DFT results

CHGNet 0.3.0 (machine-learned potential) predicts that TaP2VO10 (Amm2) has a unit-cell volume of 384.9 Å³ and a number of atoms in the cell of 28.
PBEsol predicts that Cd3HgMg4S2Se6 (Cm) has a unit-cell volume of 844.2 Å³ and a number of formula units Z of 2.
r2SCAN+rVV10 gives Ba3VAs3O (Pnma) a unit-cell volume of 961.3 Å³, a number of formula units Z of 4 and a volume per atom of 30.04 Å³.
PET-OMAD-S (machine-learned potential) gives NbPt (Pmma) a unit-cell volume of 63.65 Å³ and a number of atoms in the cell of 4.
EAM (force field) gives Ti4CoAg (P4/mmm) (remark: doubtful: it relaxed to a cell whose proportions differ from the given one's by over 8%) a unit-cell volume of 99.79 Å³, a number of atoms in the cell of 6 and a volume per atom of 16.63 Å³.
MACE-MPA-0 (machine-learned potential) predicts that YScSb (P4/nmm) has a unit-cell volume of 155.2 Å³ and a number of atoms in the cell of 6.
r2SCANh predicts that La3YN2Te3 (Cm) has a unit-cell volume of 507.2 Å³ and a number of atoms in the cell of 18.
r2SCAN gives YIr2Ga2 (I4/mmm) a unit-cell volume of 181.0 Å³, a number of formula units Z of 2 and a volume per atom of 18.10 Å³.